Computed values

When Al8MnLa2 [P4/mmm, no. 123] is calculated with MACE-MPA-0 (machine-learned potential), the cell volume V is 223.0 Å³ and the number of formula units Z is 1.

We ran r²SCAN on Ir7Rh3Ni2W4 [P-4m2, no. 115] and found that its cell volume V (Z = 1) is 224.3 Å³ and its volume per atom is 14.02 Å³.

We ran BEEF-vdW on PtZn2O4 [Cm, no. 8] and found that its cell volume V is 1319 Å³, its number of formula units Z is 16 and its volume per atom is 11.78 Å³.

When CoPt [P-3m1] is calculated with GGA-PBEsol, the cell volume V (Z = 2) is 52.25 Å³ and the volume per atom is 13.06 Å³.

We ran r²SCAN on CuSrGeSi2 [I4mm, no. 107] and found that its cell volume V is 186.5 Å³, its number of atoms in the cell is 10 and its volume per atom is 18.65 Å³.

When NbLiO2 [R-3m, no. 166] is calculated with r²SCAN, the cell volume V (hexagonal axes, Z = 6) is 231.1 Å³.

When Ga2ZnSc3 [P4/mmm, no. 123] is calculated with r²SCAN, the cell volume V is 111.3 Å³ and the number of formula units Z is 1.

When Pt2Li7As3 [P3m1, no. 156] is calculated with GGA-PBE, the cell volume V (Z = 1) is 169.6 Å³.

We ran GGA-PBEsol on CeLi2 [Fd-3m, no. 227] and found that its cell volume V (Z = 8) is 535.3 Å³.

When WO3 [Cmcm] is calculated with r²SCAN, the cell volume V is 224.8 Å³ and the number of formula units Z is 4.

We ran GGA-PBEsol on FeAsCl [Pmn2_1, no. 31] and found that its cell volume V is 94.16 Å³ and its number of formula units Z is 2.

When Hf5Si3C [P6_3/mcm, no. 193] is calculated with r²SCAN, the cell volume V is 296.5 Å³, the number of atoms in the cell is 18 and the volume per atom is 16.47 Å³.

When Ga3AsS3 [Cmc2_1, no. 36] is calculated with r2SCAN+rVV10, the cell volume V is 620.8 Å³, the number of atoms in the cell is 28 and the volume per atom is 22.17 Å³.

We ran rVV10 on SnGa4Ge3Se4 [Cm, no. 8] and found that its cell volume V is 636.7 Å³ and its number of formula units Z is 2.

When In2La3 [Immm, no. 71] is calculated with SG4, the cell volume V is 305.4 Å³, the number of atoms in the cell is 10 and the volume per atom is 30.54 Å³.

We ran r2SCAN+rVV10 on MgZnBe2Se4 [I-4] and found that its cell volume V (16 atoms) is 325.6 Å³ and its volume per atom is 20.35 Å³.

When Ru2GeSi [P4/mmm, no. 123] is calculated with GGA-PBEsol, the cell volume V (4 atoms) is 51.70 Å³ and the volume per atom is 12.93 Å³.

When YRh4Ga2Al [R-3m] is calculated with GGA-PBEsol, the cell volume V (hexagonal axes, 24 atoms) is 354.2 Å³ and the volume per atom is 14.76 Å³.

We ran r2SCAN+rVV10 on Cu2Ac2I [P-6m2, no. 187] and found that its cell volume V (Z = 1) is 149.1 Å³.

When ZrCuSiAs-type MnLaAsO is calculated with r²SCAN, the cell volume V is 153.9 Å³ and the number of formula units Z is 2.

When SrLi2As2 [P2_1/m, no. 11] is calculated with r2SCAN+rVV10, the cell volume V (Z = 4) is 405.0 Å³.

When AlHg2CuTe4 [I-42m, no. 121] is calculated with r2SCAN+rVV10, the cell volume V is 490.4 Å³ and the number of formula units Z is 2.

When MoO3·H2O [C2, no. 5] is calculated with r2SCAN+D4, the cell volume V (Z = 4) is 295.1 Å³ and the volume per atom is 10.54 Å³.

We ran mBEEF on PbSnBeMgP4 [I-4, no. 82] and found that its cell volume V (Z = 2) is 365.3 Å³.

We ran PBE+D3(BJ) on SnZrS2Se2 [P2/m, no. 10] and found that its cell volume V (Z = 1) is 141.2 Å³ and its volume per atom is 23.54 Å³.

When Sr2CaPBi [P4/mmm, no. 123] is calculated with PET-MAD-S 1.6 (machine-learned potential), the cell volume V (5 atoms) is 180.0 Å³.

We ran GGA-PBEsol on AlSc2CSn [P4/mmm, no. 123] and found that its cell volume V (Z = 1) is 83.38 Å³.

We ran vdW-DF-cx on Bi2Hf2N [I4/mmm, no. 139] and found that its cell volume V (Z = 2) is 244.8 Å³.

When Ti2As [I4/mmm, no. 139] is calculated with r²SCAN, the cell volume V is 191.3 Å³, the number of atoms in the cell is 12 and the volume per atom is 15.94 Å³.

We ran r²SCAN on Na5K2F [P-3m1, no. 164] and found that its cell volume V is 290.7 Å³ and its number of formula units Z is 1.

We ran GGA-PBEsol on InCuNi2 [I-4m2, no. 119] and found that its cell volume V (Z = 2) is 102.3 Å³ and its volume per atom is 12.79 Å³.

When Sn4Cu [Ccce, no. 68] is calculated with MACE-MPA-0 (machine-learned potential), the cell volume V (Z = 4) is 492.9 Å³.